Computed values

alpha-Ga$_4$GeO$_8$ (space group C2/m), vacancy on the oxygen sublattice, Wyckoff position 4i (0.35, 0, 0.54), at the chemical potential limit that most favours the defect / r2SCAN with HSE06 band edges / defect formation energy ΔH$_D$,q (q = +2, E$_F$ = E$_V$): -3.89 eV
marcasite-type RuAs2 (space group Pnnm), (001) surface / r²SCAN / surface energy σ: 1.6 J/m²
Ti$_2$Ta$_2$Se$_7$Te (space group Pm), -1% biaxial strain parallel to (001) / r2SCAN+D3(BJ) / a: 6.066 Å / unit cell dimension b: 3.492 Å / unit-cell edge length c: 12.65 Å / volumetric mass density: 7.054 g/cc / mean nearest-neighbour distance: 2.573 Å / shortest Ta–neighbor distance in the first coordination shell: 2.586 Å
La$_{0.25}$Y$_{0.75}$AgSb$_2$ (space group P4/nmm), configurationally random alloy / r2SCAN+rVV10 / volume per atom: 25 Å^3/atom
amorphous Sb18Ge5S58Te19 / r2SCAN+rVV10 (remark: a learned potential made the glass) / specific mass: 3.95 g/cc
sodium monouranate (Na$_2$UO$_4$) (space group P2/m) / r2SCAN+rVV10 / E$_f$: -2.8 eV/atom [measured: Na2UO4 (β): formation enthalpy = -1884.6 kJ/mol, or -2.7904 eV/atom (298.15 K, solution calorimetry)]
CaZn$_2$As$_2$ (space group P$\bar{3}$m1), n-type conduction / HSE06 + spin-orbit coupling / maximum power factor divided by relaxation time at room temperature: 21 ×10¹⁰ W/(m K² s) / maximum power factor divided by relaxation time at 600 K: 55 ×10¹⁰ W/(m K² s) / maximum power factor divided by relaxation time at 900 K: 90 ×10¹⁰ W/(m K² s)
La$_3$Si$_3$Cl$_2$ (space group C2/m), (100) facet, Cl termination above Cl / r2SCAN+rVV10 / Δz of surface Cl (positive away from the slab center): -0.28 Å
sinoite (disilicon dinitride oxide), nickel substituting for silicon / HSE (remark: further charges may be stable) / PL band width W(300 K) for hole capture by the -2 state: 0.70 eV
Rb$_2$In$_2$PoTe (space group P$\bar{1}$) / HSE (remark: doubtful: it includes the strain energy of another functional's geometry) / E$_f$: -0.7 eV/atom
cubic Pd$_{13}$Te$_3$(100)/B1 magnesium oxide (100) stack / r2SCAN+rVV10 with HSE06 band edges (remark: this method failed a lab check: a barrier's change between two metals on one substrate) / n-type Schottky barrier: 3.88 eV / p-type Schottky barrier: 2.82 eV
uranium dodecaboride (UB$_{12}$) (space group Fm$\bar{3}$m), (111) facet, 6 B termination above 3 B / r²SCAN / E$_{vac}$ − E$_F$: 6.3 eV [measured: UB12 (Fm-3m): work function = 2.96 eV (298 K)]
Zn$_4$SSe$_2$Te (space group P$\bar{4}$m2) / GAM (remark: doubtful) / relative permittivity ε$_r$ (electronic contribution, averaged over directions): 7.091 / static refractive index n(0) averaged over directions: 2.663
LaSc3O6 (space group R-3), on the lattice of YSc3O6 / WC / calculated band-gap energy: 4.0 eV
elpasolite Cs$_2$NaLuF$_6$ / r²SCAN / volume per atom: 18 Å^3/atom
Na2S2O7 (space group P-1) / r²SCAN / wavenumber of the most intense infrared band: 545 cm^-1 / maximum IR mode intensity: 890 km/mol / total intensity of the IR-active modes: 4849 km/mol / highest polar LO phonon frequency: 1348 cm^-1